Calculated properties

* cubic As1 Li1 Mg1 Pt1 [F-43m, cubic]: PET-MAD-S 1.6 (machine-learned potential) cell volume 243.6 Å³, number of formula units Z 4, volume per atom 15.23 Å³